crystal, space group, case, functional, remark, result
Ca20PbHgSn6As6Se18, P-31m, -, DFT-PBEsol, -, average volume per atom 26 Å^3/atom
AgAl3As2Se2, P-4m2, "C on the As site, Δμ at the growth limit of lowest defect ΔH_f", r²SCAN with HSE06 band edges, -, "formation energy (charge 0, Fermi level at VBM) 2.42 eV; formation energy (charge -1, Fermi level at VBM) 2.56 eV"
Fe3Co, Cmmm, -, SCAN, -, DOS within ~0.2 eV of E_F 0.430 states/eV per atom; average v_F 5.110 10⁵ m/s; spin polarisation near the Fermi level -24.04 %; maximum site-projected spin moment 2.670 μ_B
CaPt6Ga12, R-3m, -, DFT-r2SCAN, -, average net Bader charge per Ca atom 1.43 e; average net Bader charge per Pt atom -1.16 e; average net Bader charge per Ga atom 0.46 e
MnIn4SnS8, R3m, absolute temperature 600 K, DFT-r2SCAN, "metallic, and in good metals electrons carry most of the heat; the lattice part leaves out scattering by electrons, so may be too high", phonon thermal conductivity (κ_ph) 1.2 W/mK; phonon thermal conductivity of the isotopically pure crystal 1.2 W/mK; lattice thermal conductivity at a grain size of 100 nm 0.91 W/mK; lattice heat diffusivity 0.66 mm²/s; volumetric specific heat at constant volume 1.76 MJ/(m³ K); heat-capacity-weighted relative anharmonic linewidth (% of phonon frequency) 7.3
BaCo2Ga9, P6/mmm, -, DFT-r2SCAN, -, 450 nm reflectance 57 %; 550 nm reflectance 61 %; 633 nm reflectance 63 %; 650 nm reflectance 63 %
ordered Cd0.5Zn0.5Sb, P212121, (001) face, r²SCAN+rVV10, about 0.3 eV less on a face of like energy, surface electron affinity at the semilocal level 4.09 eV; surface semilocal IP 4.34 eV
Na3Sr3AsSb2, P-62m, -, DFT (LDA), -, average volume per atom 29 Å^3/atom
Ga3Al8, C2/m, -, DFT-r2SCAN, -, Al–Al nearest-neighbor distance 2.80 Å; Ga–Al nearest-neighbor distance 2.80 Å
Ca2Pd6Zn9, P6/mmm, -, DFT-r2SCAN, -, enthalpy of formation -0.5 eV atom⁻¹
La6InSe5, C2/m, -, r²SCAN+rVV10, -, interband ε_2 at 0.5 eV 22; interband ε_2 at 0.75 eV 14; interband ε_2 at 1 eV 16; interband ε_2 at 1.25 eV 15; interband ε_2 at 1.5 eV 9.8; interband ε_2 at 2 eV 6.0
ScPt6Zn, P4/mmm, -, DFT-PBEsol, -, lowest Γ-point phonon frequency excluding acoustic modes (imaginary reported as negative) 83.32 1/cm
Rb2PbCoO4, I-4, -, r²SCAN+U, -, in-plane (ab) hole effective mass 1.6 mₑ; c-axis hole effective mass 20 mₑ
Tm3B5O12, Pmna, "O-site vacancy, Wyck. 4h, x/a = 0, y/b = 0.24, z/c = 0.93", DD-RSH-CAM, further charges may be stable; 4f levels left out, (2+/0) defect level above the top of the valence band 5.61 eV; (2+/0) defect level below the bottom of the conduction band 3.33 eV; acceptor ionization energy (0/1-) 8.30 eV; (0/1-) defect level below the bottom of the conduction band 0.65 eV
Nb3MoMn2, P4/mmm, -, DFT-r2SCAN, -, density of states at the Fermi energy 0.57 per eV per atom
TiFeRhSn, F-43m, "double counting: fixed, bands: r2scan, kelvin: 600", r²SCAN+DMFT at 600 K with a fixed double counting, -, share of the density of states projected onto magnetic ions at the poorer gap edge in dynamical mean-field theory (0 if there is no gap or a wide band sets it) 0.00 %